Calculated properties

r2SCAN meta-GGA run on Co3LuB2 (0001) (space group No. 191), terminated by LuB2 over 3 Co finished: electron work function = 3.35 eV
r2SCAN meta-GGA run on Pd7Se4 (space group P21212) finished: electron-phonon resistivity at 300 K = 93.0 uOhm cm